[r2SCAN shifted to the HSE06 gap with spin–orbit coupling] gamma-bismuth triborate: refractive index for 589 nm light polarised at an angle of 3° to the a-axis = 2.02, n (E ∥ b, λ = 589 nm) = 2.02, n(589 nm) nearly ⊥ ab = 2.08; vs measured: BiB3O6 (C2): refractive index = 1.7585 (single crystal, least principal value)